DFT results

Cr₁₀Fe₅Li₃O₂₄ in Cm, No. 8 by r2SCAN+U -> total spin moment per formula unit 13.00 μB
NiAsO4 in I41md by TPSS -> total spin moment per formula unit 1.00 μB
Mg2Pd3Sb in P-3m1 by r²SCAN -> total spin moment per formula unit 0.00 μB
chalcopyrite GaCuSe₂ by HSE06 -> total spin moment per formula unit 0.00 μB
BaLaCoNbO6 in P1 by r2SCAN+U -> total spin moment per formula unit 0.00 μB
Zn2FeSbO6 in P21/m by r2SCAN+U -> total spin moment per formula unit 0.00 μB
Na3TmHg2Pb2 in P4/mmm by r²SCAN (remark: 4f moments left out) -> total spin moment per formula unit 0.00 μB
ZnVBaF₆ in P312, No. 149 by TASK (remark: another spin order may be lower) -> total spin moment per formula unit 3.00 μB
Ga₇Li₂ in R3m, No. 160 by r²SCAN -> total spin moment per formula unit 0.00 μB
Pb₂SbVO₆ in Amm2, No. 38 by PBEsol (remark: doubtful: the run may have ended in a false, metastable or unconverged electronic or spin state; another spin order may be lower) -> total spin moment per formula unit 1.59 μB
Zn₂NCl in I4̄2d, No. 122 by r2SCAN+rVV10 -> total spin moment per formula unit 0.00 μB
Ga₂Ni₄CuSr₄NaTe₄O₂₄ in P1̄, No. 2 by r2SCAN+U (remark: the magnetic order is undecided) -> total spin moment per formula unit 0.00 μB
CdCu₂SiTe₂S₂ in C2, No. 5 by r²SCAN -> total spin moment per formula unit 0.00 μB
silicane (SiH) in P-3m1 by r²SCAN -> total spin moment per formula unit 0.00 μB
TaRuCoAl in F-43m by r²SCAN (remark: other calculations of this phase find no net moment) -> total spin moment per formula unit 1.0 μB
GeAsSe in P2221 by r2SCAN+D4 -> total spin moment per formula unit 0.00 μB
Ni₂Pt in P2/m, No. 10 by vdW-DF-cx -> total spin moment per formula unit 1.63 μB
ZrCoBi in F-43m by r²SCAN -> total spin moment per formula unit 0.00 μB
Rh₃Sc in Pm3̄m, No. 221 by HSE06+D3 -> total spin moment per formula unit 0.00 μB
K2Na3B3 in P4/mmm by r²SCAN -> total spin moment per formula unit 0.00 μB
Ta5Te2 in I4/mmm by rev-vdW-DF2 -> total spin moment per formula unit 0.00 μB
Pd₂LiP in Fm3̄m, No. 225 by r²SCAN -> total spin moment per formula unit 0.00 μB
TiInBa₂S₅ in Cmc2₁, No. 36 by r2SCAN+rVV10 -> total spin moment per formula unit 0.00 μB
Re₂HfB in Cmcm, No. 63 by r²SCAN -> total spin moment per formula unit 0.00 μB
Ni₆CoSb in P4/mmm, No. 123 by PBEsol (remark: other calculations of this phase find no net moment) -> total spin moment per formula unit 4.06 μB
BiSb₃Te₆ in R3̄m, No. 166 by optB86b-vdW -> total spin moment per formula unit 0.00 μB
HfCu₂Br₆ in R3̄, No. 148 by r2SCAN+rVV10 -> total spin moment per formula unit 0.00 μB
SnPbFe₂Mn₄ in P4̄m2, No. 115 by PBEsol (remark: not the ground state; doubtful: the cells may be in different spin or electronic states, so their differences needn't come from the stated change) -> total spin moment per formula unit 13.67 μB
GaHfCu₂ in P6₃/mmc, No. 194 by r²SCAN -> total spin moment per formula unit 0.00 μB
CuClF in P2₁, No. 4 by r²SCAN -> total spin moment per formula unit 0.00 μB
VMnInF₆ in P3̄1c, No. 163 by PBEsol+U (remark: another spin order may be lower) -> total spin moment per formula unit 7.00 μB
WHfMn₂O₈ in Cmmm, No. 65 by r²SCAN (remark: not the ground state) -> total spin moment per formula unit 8.00 μB